Simulation summary

orthorhombic calcium silicon nitride, N_Si center, multiplicity 8, Wyckoff letter c, fractional position 0.23, 0.52, 0.81; DD-RSH-CAM (remark: further charges may be stable); (+1/0) thermodynamic transition level above the valence band edge: 2.24 eV; (+1/0) thermodynamic transition level below the conduction band edge: 3.22 eV; (0/-1) thermodynamic transition level above the valence band edge: 2.32 eV; (0/-1) thermodynamic transition level below the conduction band edge: 3.14 eV; (-1/-2) thermodynamic transition level above the valence band edge: 2.88 eV; (-1/-2) thermodynamic transition level below the conduction band edge: 2.58 eV
PdZn2 (P-3m1); r2SCAN meta-GGA; lowest optical phonon frequency at Γ (imaginary shown as negative): 93.82 cm^-1
Al2SbP (I-42d), (110) surface; HSE06, as a correction to r2SCAN+rVV10; surface IP_HSE06: 5.58 eV; HSE06 electron affinity of the most stable surface: 3.84 eV
Sr6IrN (C2/m); r2SCAN+rVV10; C44: 9.3 GPa; C55: 20.9 GPa; C66: 10.3 GPa; C15: -1.5 GPa; C25: -0.1 GPa; C35: 1.8 GPa
MnBO3 (C2/c); HSE06 hybrid DFT; theoretical minimum vertical gap between the valence and conduction bands: 2.13 eV
NaCePo2 (R-3m); r2SCAN+rVV10; cohesive energy (E_coh): 3.90 eV/atom; D_calc: 6.75 g/cm3; formation energy per atom including spin-orbit coupling: -1.208 eV/atom
HfTaN (C2/m); r2SCAN meta-GGA; plasma energy ħω_p: 3.52 eV; rms electron group velocity at EF: 6.05 ×10⁵ m/s; bulk resistivity × electron mean free path: 26.2 ×10⁻¹⁶ Ω m²; smallest intraband plasma frequency: 2.91 eV; largest intraband plasma frequency: 4.19 eV; figure of merit ρλ along the optimal transport axis: 20.0 ×10⁻¹⁶ Ω m²
manganese antimonate (P321); HSE06 (on a learned potential's structures, which DFT didn't relax again where its forces were small, with any size correction from that potential's own relaxations, and in HSE06's lattice); copper interstitial migration energy along the most favorable pathway (HSE06): 0.488 eV
CuMg3O4 (Pm-3m); r2SCAN meta-GGA; average partial charge on copper by Bader partitioning: 1.07 e; average partial charge on magnesium by Bader partitioning: 1.75 e; average partial charge on oxygen by Bader partitioning: -1.58 e
Y2HfO5 (P21/c); HSE06 hybrid DFT; theoretical minimum vertical gap between the valence and conduction bands: 5.86 eV; theoretical band-gap energy (incl. SOC): 5.75 eV; theoretical SOC-corrected minimum direct gap: 5.86 eV
JDF-L1 (Na2TiSi4O11·2H2O); HSE06 hybrid DFT; theoretical band gap: 6.24 eV
strontium orthostannate (Cmce), under biaxial strain of -2% in the (100) plane; HSE06 hybrid DFT; d_max from O to its first coordination shell: 2.045 Å; strain component in the direction normal to (100): 1.643 %
Ba3YB9O18 (P63/m), electrons; HSE06 + SOC; Seebeck coefficient (1e+18 cm⁻³ doping, 600 K): -496 μV K⁻¹; Seebeck coefficient (1e+19 cm⁻³ doping, 600 K): -300 μV K⁻¹; Seebeck coefficient (1e+20 cm⁻³ doping, 600 K): -120 μV K⁻¹
Hf5Si3/Ge(111) interface; r2SCAN meta-GGA; energy per unit interface area: 0.528 J m-2
Sr(N3)Br (P21/m); r2SCAN meta-GGA; nearest-neighbour N–N distance: 1.16 Å; Sr–N nearest-neighbor distance: 2.80 Å; Sr–Br nearest-neighbor distance: 3.11 Å
GaV2O5 (C2/c); r2SCAN+U; vibrational free energy at 50 K: 72 meV atom⁻¹; vibrational free energy at 100 K: 70 meV atom⁻¹; vibrational free energy at 200 K: 62 meV atom⁻¹; vibrational free energy at 298 K: 47 meV atom⁻¹; vibrational free energy at 600 K: -34 meV atom⁻¹; vibrational free energy at 1000 K: -196 meV atom⁻¹
Ni2Pd3Cu4 (C2/m); r2SCAN meta-GGA; Ni 3d partial density of states at the Fermi level per eV per Ni atom: 1.14; Pd 4d partial density of states at the Fermi level per eV per Pd atom: 0.39; Cu 3d partial density of states at the Fermi level per eV per Cu atom: 0.18
MnGa2Br6Cl2 (C2/m); HSE06 hybrid DFT; theoretical minimum vertical gap between the valence and conduction bands: 4.11 eV
MnIrZn4 (Cmcm); r2SCAN meta-GGA; magnetization M: 0.00 μB/atom
Bi5Nb3O15 (Pnc2); r2SCAN and r2SCAN+rVV10; refractive index for light polarized along the a axis: 2.312; n (E ∥ b): 2.432; nc: 2.357
AgCrTaS4 (Imma); r2SCAN meta-GGA; C44: 31.0 GPa; C55: 31.9 GPa; C66: 15.3 GPa
La4NS3 (Cmmm); r2SCAN meta-GGA; density of states at the Fermi energy: 0.43 per eV per atom
SrV2O6 (C2/c); r2SCAN-L (remark: doubtful: it includes the strain energy of another functional's geometry); ΔHf: -2.75 eV/atom
Li2PbMoCl8 (P-1); HSE06 hybrid DFT; magnitude of the largest Mo magnetic moment within atomic spheres: 1.38 μ_B
Ca2Cu9Zn3 (C222); r2SCAN meta-GGA; ΔHf: -0.10 eV/atom
diamond cubic silicon, Ge_Si-Cl_i complex; HSE06 hybrid DFT (remark: at or just beyond a band edge in HSE06); (0/-1) thermodynamic transition level above the valence band edge: 1.20 eV; (0/-1) thermodynamic transition level below the conduction band edge: -0.06 eV
Ca5Cu2Au (I4/mcm); r2SCAN meta-GGA; ρλ along the worst axis: 25.1 ×10⁻¹⁶ Ω m²
SrSnF6 (P312), [11-20]–[1-100] shear strain: +1.8%; r2SCAN+D3(BJ)-ATM; static relative permittivity: 6.2
V6GeAs (Pm-3); r2SCAN meta-GGA; CIE L*: 82; CIELAB a*: 1; color parameter b*: 1; colour coordinate C* (CIELAB): 1
Nd2AuP2O (C2/m); r2SCAN meta-GGA; plasma energy ħω_p: 1.13 eV; rms electron group velocity at EF: 3.84 ×10⁵ m/s; bulk resistivity × electron mean free path: 159 ×10⁻¹⁶ Ω m²; smallest intraband plasma frequency: 0.69 eV; largest intraband plasma frequency: 1.34 eV; figure of merit ρλ along the optimal transport axis: 118 ×10⁻¹⁶ Ω m²
TiCoRhSi (F-43m); r2SCAN meta-GGA; plasma energy ħω_p: 0.82 eV; rms electron group velocity at EF: 1.69 ×10⁵ m/s; bulk resistivity × electron mean free path: 133 ×10⁻¹⁶ Ω m²; degree of transport spin polarisation: 100 %
PtSnSe4 (P2/m), T/K = 300; r2SCAN+rVV10; lattice thermal conductivity: 13 W/m-K; phonon thermal conductivity of the isotopically pure crystal: 14 W/m-K; lattice thermal conductivity at a grain size of 100 nm: 7.6 W/m-K; lattice thermal diffusivity: 8.1 mm²/s; CV per unit volume: 1.66 MJ/(m³ K); specific-heat-weighted anharmonic phonon linewidth in percent of frequency: 0.72